Calculated properties

r2SCAN with HSE06 band edges gives Li_{Sr} in strontium gallate (space group P2₁/c, no. 14) (site 4e at 0.46 0.74 0.15) a zero phonon line (electron capture at charge 0) of 3.23 eV, a relaxation energy (electron capture at charge 0) of 1.61 eV, a mean phonon energy (electron capture at charge 0) of 49 meV, a lower bound on the Huang Rhys factor (electron capture at charge 0) of 33.0, a classical barrier to nonradiative capture (electron capture at charge 0) of 0.41 eV and an emission peak if radiative (electron capture at charge 0) of 1.62 eV.

r2SCAN with HSE06 band edges gives Al_{Hf} in hafnium pyroarsenate (space group P2₁/c, no. 14) (remark: further charges may be stable) a zero phonon line (electron capture at charge 0) of 4.39 eV, a relaxation energy (electron capture at charge 0) of 1.62 eV, a mean phonon energy (electron capture at charge 0) of 72 meV, a lower bound on the Huang Rhys factor (electron capture at charge 0) of 22.5, a classical barrier to nonradiative capture (electron capture at charge 0) of 1.18 eV and an emission peak if radiative (electron capture at charge 0) of 2.76 eV.

HSE06 gives Ga_{Si} in beta-silicon nitride (space group P6₃/m, no. 176) (remark: further charges may be stable) a zero phonon line (electron capture at charge 0) of 5.08 eV, a relaxation energy (electron capture at charge 0) of 0.86 eV, a mean phonon energy (electron capture at charge 0) of 87 meV, a lower bound on the Huang Rhys factor (electron capture at charge 0) of 9.9, a classical barrier to nonradiative capture (electron capture at charge 0) of 5.15 eV and an emission peak if radiative (electron capture at charge 0) of 4.22 eV.

r2SCAN with HSE06 band edges gives N_{O} in Sr₃O(CO₄) (space group I4/mcm, no. 140) (site 16l at 0.12 0.62 0.33) a zero phonon line (electron capture at charge 0) of 4.27 eV, a relaxation energy (electron capture at charge 0) of 1.26 eV, a mean phonon energy (electron capture at charge 0) of 78 meV, a classical barrier to nonradiative capture (electron capture at charge 0) of 1.80 eV, an emission peak if radiative (electron capture at charge 0) of 3.01 eV and an emission width at 300 K (electron capture at charge 0) of 0.77 eV.

DD-RSH-CAM gives Va_{As} in GeAsSe (space group Pnna, no. 52) a zero phonon line (electron capture at charge 0) of 1.42 eV and a mean phonon energy (electron capture at charge 0) of 17 meV.

r2SCAN+rVV10 with HSE06 band edges gives As_{Se} in barium hexaselenohypodiphosphate (space group P2₁/c, no. 14) (site 4e at 0.33 0.52 0.26) a zero phonon line (electron capture at charge 0) of 1.75 eV, a relaxation energy (electron capture at charge 0) of 0.40 eV, a mean phonon energy (electron capture at charge 0) of 30 meV, a lower bound on the Huang Rhys factor (electron capture at charge 0) of 13.4, a classical barrier to nonradiative capture (electron capture at charge 0) of 1.12 eV and an emission peak if radiative (electron capture at charge 0) of 1.35 eV.

r2SCAN+rVV10 with HSE06 band edges predicts that F_{Se} in 2H-molybdenum sulfide selenide (space group P6₃mc, no. 186) has a zero phonon line (electron capture at charge +1) of 0.82 eV, a relaxation energy (electron capture at charge +1) of 0.31 eV, a mean phonon energy (electron capture at charge +1) of 27 meV, a lower bound on the Huang Rhys factor (electron capture at charge +1) of 11.4, a classical barrier to nonradiative capture (electron capture at charge +1) of 0.21 eV and an emission peak if radiative (electron capture at charge +1) of 0.51 eV.

r2SCAN with HSE06 band edges gives As_{O} in rutile titanium dioxide (space group P4₂/mnm, no. 136) (remark: further charges may be stable) a zero phonon line (hole capture at charge -1) of 2.47 eV, a relaxation energy (hole capture at charge -1) of 0.90 eV, a mean phonon energy (hole capture at charge -1) of 42 meV, a lower bound on the Huang Rhys factor (hole capture at charge -1) of 21.5, a classical barrier to nonradiative capture (hole capture at charge -1) of 0.69 eV and an emission peak if radiative (hole capture at charge -1) of 1.58 eV.

r2SCAN+rVV10 with HSE06 band edges gives Hᵢ in BaPdS₂ (space group Cmcm, no. 63) (remark: further charges may be stable) a zero phonon line (hole capture at charge 0) of 1.00 eV, a relaxation energy (hole capture at charge 0) of 0.36 eV, an emission peak if radiative (hole capture at charge 0) of 0.64 eV and an emission width at 300 K (hole capture at charge 0) of 0.33 eV.

r2SCAN+rVV10 with HSE06 band edges gives Zr_{La} in CaLaAgTe₃ (space group P2₁/m, no. 11) a zero phonon line (hole capture at charge 0) of 1.03 eV, a relaxation energy (hole capture at charge 0) of 0.24 eV, a mean phonon energy (hole capture at charge 0) of 15 meV, a lower bound on the Huang Rhys factor (hole capture at charge 0) of 15.5, a classical barrier to nonradiative capture (hole capture at charge 0) of 0.66 eV and an emission peak if radiative (hole capture at charge 0) of 0.79 eV.

r2SCAN with HSE06 band edges predicts that Ta_{W} in scheelite-type barium tungstate (remark: further charges may be stable) has a zero phonon line (electron capture at charge 0) of 4.45 eV, a relaxation energy (electron capture at charge 0) of 0.99 eV, a mean phonon energy (electron capture at charge 0) of 53 meV, a lower bound on the Huang Rhys factor (electron capture at charge 0) of 18.6, a classical barrier to nonradiative capture (electron capture at charge 0) of 3.02 eV and an emission peak if radiative (electron capture at charge 0) of 3.46 eV.

r2SCAN with HSE06 band edges predicts that N_{O} in Sr₂Ge₃O₈ (space group C2/m, no. 12) (site 4i at 0.09 0 0.4) has a zero phonon line (electron capture at charge 0) of 2.61 eV, a relaxation energy (electron capture at charge 0) of 1.08 eV, a mean phonon energy (electron capture at charge 0) of 68 meV, a lower bound on the Huang Rhys factor (electron capture at charge 0) of 15.9, a classical barrier to nonradiative capture (electron capture at charge 0) of 0.53 eV and an emission peak if radiative (electron capture at charge 0) of 1.52 eV.

r2SCAN with HSE06 band edges predicts that Va_{Ba} in cubic barium stannate (space group Pm3̄m, no. 221) has a zero phonon line (electron capture at charge -1) of 1.74 eV, a relaxation energy (electron capture at charge -1) of 0.91 eV, a mean phonon energy (electron capture at charge -1) of 47 meV, a lower bound on the Huang Rhys factor (electron capture at charge -1) of 19.2, a classical barrier to nonradiative capture (electron capture at charge -1) of 0.19 eV and an emission peak if radiative (electron capture at charge -1) of 0.83 eV.

DD-RSH-CAM predicts that As on Al's site in Ga7AlAs8 (space group F-43m) (remark: further charges may be stable) has a zero phonon line (hole capture at charge 0) of 0.97 eV, a relaxation energy (hole capture at charge 0) of 0.14 eV, a mean phonon energy (hole capture at charge 0) of 26 meV, a lower bound on the Huang Rhys factor (hole capture at charge 0) of 5.6, a classical barrier to nonradiative capture (hole capture at charge 0) of 1.19 eV and an emission peak if radiative (hole capture at charge 0) of 0.83 eV.

r2SCAN+rVV10 with HSE06 band edges gives Ga_{In} in InGaS₃ (space group Cmc2₁, no. 36) a zero phonon line (electron capture at charge +1) of 2.52 eV, a relaxation energy (electron capture at charge +1) of 0.57 eV, a mean phonon energy (electron capture at charge +1) of 24 meV, a lower bound on the Huang Rhys factor (electron capture at charge +1) of 24.2, a classical barrier to nonradiative capture (electron capture at charge +1) of 1.65 eV and an emission peak if radiative (electron capture at charge +1) of 1.95 eV.

r2SCAN+rVV10 with HSE06 band edges gives Cr on Si's site in orthorhombic SiSe2 (space group Ibam) (remark: further charges may be stable) a zero phonon line (electron capture at charge 0) of 1.43 eV and a mean phonon energy (electron capture at charge 0) of 29 meV.